First-principles data

Compound, Symmetry, Theory, DMC correction to the cohesive energy [eV atom⁻¹]
As2Se2Te, "C2/m, no. 12", "diffusion Monte Carlo on cohesion (with LDA's fixed nodes, against r2SCAN)", -0.06
rock-salt SrO, Fm-3m, "diffusion Monte Carlo on cohesion (with LDA's fixed nodes, against r2SCAN)", -0.13
C2CaO6Sr, "Pmc2_1, no. 26", "diffusion Monte Carlo on cohesion (with LDA's fixed nodes, against r2SCAN+rVV10)", -0.19
Cs2Te2, "Pbam, no. 55", "diffusion Monte Carlo on cohesion (with LDA's fixed nodes, against r2SCAN)", 0.20
IO12SbTe2, "P-1, no. 2", "diffusion Monte Carlo on cohesion (with LDA's fixed nodes, against r2SCAN+rVV10)", -0.36
aluminum thiophosphate, "I-4, no. 82", "diffusion Monte Carlo on cohesion (with LDA's fixed nodes, against r2SCAN)", 0.01
antifluorite K2O, Fm-3m, "diffusion Monte Carlo on cohesion (with LDA's fixed nodes, against r2SCAN)", 0.04
NaPSr, "P-62m, no. 189", "diffusion Monte Carlo on cohesion (with LDA's fixed nodes, against r2SCAN)", -0.06